crystal, space group, system, method, remark, result
hafnium sulfide (HfS3), P21/m, "Br_S, site 2e, (x, y, z) = (0.74, 0.25, 0.45), μ limit with the lowest defect E_form", r²SCAN+rVV10 with HSE06 band edges, further charges may be stable, formation energy with Fermi level at valence band top (charge +1) 0.36 eV; formation energy with Fermi level at valence band top (charge 0) 2.23 eV
Ba2In5P5, Pnma, "interstitial H, in the growth that favours it most", r²SCAN+rVV10 with HSE06 band edges, further charges may be stable, formation energy with Fermi level at valence band top (charge +1) 1.04 eV; formation energy with Fermi level at valence band top (charge -1) 1.26 eV
ordered Hf0.75Zr0.25O2, P1, "Vac_Zr, at the chemical potential limit most favorable to the defect", r²SCAN with HSE06 band edges, -, formation energy with Fermi level at valence band top (charge +1) 5.59 eV; formation energy with Fermi level at valence band top (charge 0) 6.76 eV; formation energy with Fermi level at valence band top (charge -1) 8.19 eV; formation energy with Fermi level at valence band top (charge -2) 9.85 eV; formation energy with Fermi level at valence band top (charge -3) 11.58 eV; formation energy with Fermi level at valence band top (charge -4) 13.44 eV
Ba3Al2F12, Pnnm, "F vacancy, site 4g at 0.04 0.86 0, in the growth that favours it most", r²SCAN with HSE06 band edges, -, formation energy with Fermi level at valence band top (charge +1) -5.80 eV; formation energy with Fermi level at valence band top (charge 0) 1.33 eV; formation energy with Fermi level at valence band top (charge -1) 9.81 eV
strontium magnesium silicide (SrMgSi), Pnma, "N_Si, at the chemical potential limit most favorable to the defect", r²SCAN with HSE06 band edges, -, formation energy with Fermi level at valence band top (charge +1) 1.66 eV; formation energy with Fermi level at valence band top (charge 0) 1.91 eV; formation energy with Fermi level at valence band top (charge -1) 2.56 eV
strontium magnesium copper arsenide (Sr3Mg2Cu2As4), P-3m1, "Al_Mg, at the chemical potential limit most favorable to the defect", r²SCAN with HSE06 band edges, -, formation energy with Fermi level at valence band top (charge +1) 0.06 eV; formation energy with Fermi level at valence band top (charge 0) 1.02 eV; formation energy with Fermi level at valence band top (charge -1) 2.38 eV
Cd5Se4S, P3m1, "Se vacancy, site 1b at 1/3 2/3 0.82, in the growth that favours it most", r²SCAN+rVV10 with HSE06 band edges, further charges may be stable, formation energy with Fermi level at valence band top (charge +2) -0.30 eV; formation energy with Fermi level at valence band top (charge +1) 0.90 eV; formation energy with Fermi level at valence band top (charge 0) 1.16 eV
chalcopyrite BeGeAs2, -, "O_As, at the chemical potential limit most favorable to the defect", r²SCAN with HSE06 band edges, -, formation energy with Fermi level at valence band top (charge +1) 4.07 eV; formation energy with Fermi level at valence band top (charge 0) 3.92 eV; formation energy with Fermi level at valence band top (charge -1) 4.49 eV; formation energy with Fermi level at valence band top (charge -2) 5.42 eV; formation energy with Fermi level at valence band top (charge -3) 6.73 eV
2H-MoSeS, P63mc, "N_Se, at the chemical potential limit most favorable to the defect", r²SCAN+rVV10 with HSE06 band edges, -, formation energy with Fermi level at valence band top (charge 0) 1.48 eV; formation energy with Fermi level at valence band top (charge -1) 1.73 eV
CdZnTe2, Cm, "interstitial Te, in the growth that favours it most", r²SCAN+rVV10 with HSE06 band edges, -, formation energy with Fermi level at valence band top (charge +2) 1.47 eV; formation energy with Fermi level at valence band top (charge +1) 0.92 eV; formation energy with Fermi level at valence band top (charge 0) 1.27 eV; formation energy with Fermi level at valence band top (charge -1) 3.80 eV; formation energy with Fermi level at valence band top (charge -2) 5.43 eV
calcium gallium phosphide (CaGa2P2), P63/mmc, "Se_P, at the chemical potential limit most favorable to the defect", r²SCAN with HSE06 band edges, further charges may be stable, formation energy with Fermi level at valence band top (charge +1) 1.58 eV; formation energy with Fermi level at valence band top (charge 0) 2.32 eV; formation energy with Fermi level at valence band top (charge -1) 2.97 eV
zircon-type ScAsO4, I41/amd, "As on Sc's site, in the growth that favours it most", r²SCAN with HSE06 band edges, further charges may be stable, formation energy with Fermi level at valence band top (charge +2) -1.36 eV; formation energy with Fermi level at valence band top (charge 0) 1.50 eV
MgHgSi2P4, I-4, "Co_Mg, at the chemical potential limit most favorable to the defect", r²SCAN with HSE06 band edges, -, formation energy with Fermi level at valence band top (charge -3) 8.31 eV
arsenopyrite-type RhP2, P21/c, "Vac_P, site 4e, (x, y, z) = (0.34, 0.62, 0.13), μ limit with the lowest defect E_form", r²SCAN with HSE06 band edges, further charges may be stable, formation energy with Fermi level at valence band top (charge +1) 2.09 eV; formation energy with Fermi level at valence band top (charge 0) 2.53 eV; formation energy with Fermi level at valence band top (charge -1) 3.13 eV; formation energy with Fermi level at valence band top (charge -2) 4.22 eV; formation energy with Fermi level at valence band top (charge -3) 5.31 eV
kyanite (Al2SiO5), -, "F_O, 2i, frac. coords. 0.32 0.12 0.32, growth conditions minimizing the defect's E_form", r²SCAN with HSE06 band edges, further charges may be stable, formation energy with Fermi level at valence band top (charge +1) -3.19 eV; formation energy with Fermi level at valence band top (charge -1) 10.99 eV
LiCa2C3H, P4/mbm, "Vac_Li, at the chemical potential limit most favorable to the defect", r²SCAN with HSE06 band edges, -, formation energy with Fermi level at valence band top (charge 0) 1.08 eV; formation energy with Fermi level at valence band top (charge -1) 1.09 eV
Ca6HfO8, Fm-3m, "interstitial O, in the growth that favours it most", r²SCAN with HSE06 band edges, -, formation energy with Fermi level at valence band top (charge +1) 1.10 eV; formation energy with Fermi level at valence band top (charge -1) 5.37 eV; formation energy with Fermi level at valence band top (charge -2) 9.44 eV
PtP2S6, C2, "O_S, growth environment most conducive to this defect, lattice site 4c (0.24, -0.0, 0.76)", r²SCAN+rVV10 with HSE06 band edges, -, formation energy with Fermi level at valence band top (charge 0) 1.12 eV; formation energy with Fermi level at valence band top (charge -1) 2.61 eV
AgCuHgSiSe4, I-4, "Al_Si, at the chemical potential limit most favorable to the defect", r²SCAN with HSE06 band edges, -, formation energy with Fermi level at valence band top (charge 0) 0.93 eV; formation energy with Fermi level at valence band top (charge -1) 0.97 eV
ZnBe3Se4, P-43m, "Li on Be's site, in the growth that favours it most", r²SCAN with HSE06 band edges, -, formation energy with Fermi level at valence band top (charge 0) 1.25 eV; formation energy with Fermi level at valence band top (charge -1) 1.44 eV
K3(CO3)F, R-3c, "F vacancy, in the growth that favours it most", r²SCAN with HSE06 band edges, -, formation energy with Fermi level at valence band top (charge +1) -2.89 eV; formation energy with Fermi level at valence band top (charge 0) 0.94 eV; formation energy with Fermi level at valence band top (charge -1) 6.71 eV
AgAl3As2Se2, P-4m2, "Se_As, at the chemical potential limit most favorable to the defect", r²SCAN with HSE06 band edges, -, formation energy with Fermi level at valence band top (charge +1) -0.39 eV; formation energy with Fermi level at valence band top (charge 0) 1.64 eV; formation energy with Fermi level at valence band top (charge -1) 3.84 eV
K2Si2O5, Cc, "H_i, at the chemical potential limit most favorable to the defect", r²SCAN with HSE06 band edges, -, formation energy with Fermi level at valence band top (charge +1) -2.26 eV; formation energy with Fermi level at valence band top (charge 0) 1.79 eV; formation energy with Fermi level at valence band top (charge -1) 6.54 eV
CuBSeS, Cc, "S vacancy, in the growth that favours it most", r²SCAN with HSE06 band edges, -, formation energy with Fermi level at valence band top (charge +2) 1.93 eV; formation energy with Fermi level at valence band top (charge +1) 2.93 eV; formation energy with Fermi level at valence band top (charge 0) 2.41 eV; formation energy with Fermi level at valence band top (charge -1) 3.62 eV; formation energy with Fermi level at valence band top (charge -2) 5.48 eV